First-principles data

[HSE] AlNaSiO4 (I-4): E_f = -2.9 eV/atom [observed: AlNaSiO4 (nepheline, P63): formation enthalpy -2092.1 kJ/mol (298 K, from the elements, adjusted for consistency with phase equilibria)]